| formula | symmetry | case | method | remark | result |
|---|---|---|---|---|---|
| NiRu2IrAl4 | R-3m | 193Ir Mössbauer spectrum | r²SCAN | - | isomer shift against Ir metal (Ir) -0.26 mm/s |
| Sn3CGe2 | P-4m2, #115 | +0.75% strain applied along the [001] axis | r²SCAN | - | volume 24 Å³ per atom |
| K3LiU2S6 | C2/m | - | r²SCAN+rVV10 | - | sizes of spin moments (with spin-orbit coupling, U) 1.79 μB; net spin moment (with spin-orbit coupling) 3.76 μB per formula unit |
| NbRhCo4 | F-43m | - | r²SCAN+rVV10 | - | formation energy -0.2 eV per atom |
| HfZrGe2O8 | Cm | at 10 GPa | PBEsol | - | lowest optical phonon at the zone centre (negative if imaginary) 83.78 cm⁻¹; mean electronic relative permittivity 4.191; long-wavelength refractive index (mean over directions) 2.047 |
| LaAlGa2O6 | R-3, #148 | - | PBEsol | - | computed band gap 3.8 eV |
| TiMo2 | Fmmm, #69 | - | r²SCAN | - | reflectance (450 nm) 54 %; reflectance (550 nm) 60 %; reflectance (633 nm) 62 %; reflectance (650 nm) 62 % |
| Sr2Pd5Ge4 | Cmce | - | r²SCAN | - | mean Bader charge (Sr) 1.44 e; mean Bader charge (Pd) -0.58 e; mean Bader charge (Ge) 0.00 e |
| Ba2MnTaO6 | I4/mmm, #139 | - | r²SCAN+U | - | bulk modulus 147 GPa |
| Chevrel LiMo6Se8 | - | - | r²SCAN | - | permittivity at 633 nm (ε1) 17; permittivity at 633 nm (ε2) 8.3 |
| Ag2Ti4O9 | C2/m, #12 | Ag-site Sr (SrAg), 4i site at (0.06, 0, 0.16), in equilibrium with the host's decomposition products | r²SCAN with HSE06 band edges | further charges may be stable | formation energy with Fermi level in mid gap 0.54 eV |
| Sr6Pd2PtN | P2_1/c, #14 | - | r²SCAN | - | plasma frequency 1.95 eV; rms Fermi velocity 2.63 ×10⁵ m/s; resistivity times mean free path 37.1 ×10⁻¹⁶ Ω m²; lowest plasma frequency 1.82 eV; highest plasma frequency 2.10 eV; resistivity times mean free path along best axis 31.6 ×10⁻¹⁶ Ω m² |
| WRu3 | Pm-3m, #221 | - | HSE03 | - | density of states within about 0.2 eV of the Fermi level 0.747 states/eV per atom; mean Fermi velocity 5.632 10⁵ m/s |
| C7H6Cu2I2N2 | P2_1/c, #14 | - | r²SCAN with spin–orbit coupling | - | r2SCAN gap with the coupling 2.54 eV |
| Si0.5Ge0.5 on Ge(001) with a substitutional Be impurity (Ge or Si site) at the interface | - | incorporated dose: 1.55x10^14 at/cm2 | HSE06 | the alloy is an ordered stand-in | segregation energy (from the interior of Ge) 0.08 eV; segregation energy (from the interior of Si0.5Ge0.5) -0.49 eV; partition energy (inside Si0.5Ge0.5 less inside Ge) 0.57 eV |
| SnGe2Te2Se | Cmc2_1, #36 | - | r²SCAN+rVV10 | elastically unstable | density 4.93 g/cm³ |
| In0.25Al0.75As0.4375Sb0.5625–InP heterointerface, pseudomorphic on In0.5Al0.5As(001) | - | - | HSE06 with spin–orbit coupling | - | electron barrier from the first layer into the second -0.657 eV; hole barrier from the first layer into the second 0.712 eV; computed first layer's gap 1.33 eV; computed second layer's gap 1.39 eV |
| Rh6Sn4B | P63/mmc | (10-11) surface, ending in Rh3Sn2 over Sn and, on the other side, ending in Rh2Sn over B | r²SCAN | - | mean surface energy 1.56 J/m²; mean tensile surface stress averaged over directions 1.4 N/m |
| C4H9N | P2_1/c, #14 | strained +6.75% in shear between [100] and [010] | HSE06+D3 | doubtful: the cell may not be fully relaxed | mean electron effective mass 1.28 electron masses |
| BaHf2N3 | Immm, #71 | - | r²SCAN | - | bulk modulus 163 GPa |
| Nb2Co2AlSb | I-42d, #122 | temp. 600 K | r²SCAN | - | lattice thermal conductivity within one 100 nm grain (a) 5.9 W/(m K); lattice thermal conductivity within one 100 nm grain (b) 5.9 W/(m K); lattice thermal conductivity within one 100 nm grain (c) 5.1 W/(m K) |
| c-BN | - | N-site S (SN) | PBE0 | at or just beyond a band edge in HSE06 | transition level above valence band (+1/-1) 6.27 eV; transition level below conduction band (+1/-1) 0.29 eV |
| WMo3Se4S4 | P3m1, #156 | - | HSE06 | - | electronic permittivity 11.7; refractive index 3.43; birefringence 1.414; reflectance below the gap 0.300; electronic polarisability 43.3 Å³ per formula unit |
| BiTa7O19 | P6_322, #182 | - | r²SCAN shifted to the HSE06 gap | - | refractive index at 589 nm (across c) 2.29; refractive index at 589 nm (along c) 2.34 |
| ScNbSi2O8 | I-4m2, #119 | mobile electrons | r²SCAN with spin–orbit coupling | - | Seebeck coefficient at 300 K (doping 1e+18 per cm³) -706 μV/K; Seebeck coefficient at 300 K (doping 1e+19 per cm³) -508 μV/K; Seebeck coefficient at 300 K (doping 1e+20 per cm³) -312 μV/K; Seebeck coefficient at 300 K (doping 1e+21 per cm³) -135 μV/K |
| K2PtF6 | P-3m1, #164 | - | HSE06 | - | computed band gap 4.9 eV |
| tetragonal Sn(100)/B2 PrHg(110) stack, coincidence cell 2 | - | - | r²SCAN+rVV10 | - | work of separation 1.70 J/m²; shortest distance across 2.93 Å; contact potential 0.654 eV |
| MgOs3B4 | Cmcm, #63 | - | r²SCAN with spin–orbit coupling | The undoped crystal's own electrons and holes change the coefficient by 10 μV/K or more up to 10²¹ per cm³ at 300 K, up to 10²¹ at 600 K and up to 10²¹ at 900 K, and the second set's often at heavier doping and lower temperature too. Those values, of which some even have their sign reversed, hang on the overlap, and on giving electrons and holes the same relaxation time. r2SCAN can close a real gap. HSE06 gives these bands no gap | undoped Seebeck coefficient (300 K) 1 μV/K; undoped Seebeck coefficient (600 K) 0 μV/K |
| K2BiPaO6 | Fm-3m, #225 | - | r²SCAN | - | energy above hull 0.0 meV/atom; cohesive energy 5.10 eV/atom; density 6.59 g/cm³; formation energy with spin-orbit coupling -2.320 eV/atom |
| CsBaUO4 | I4mm, #107 | - | r²SCAN+U | - | energy above hull 33 meV/atom; density 6.93 g/cm³ |
| Ti5MnIr6 | P2/m, #10 | - | r²SCAN | - | states at the Fermi level 0.65 per eV per atom |
| BaCd(SeO4)2 | R-3, #148 | - | r²SCAN | - | mean electron effective mass 0.49 electron masses |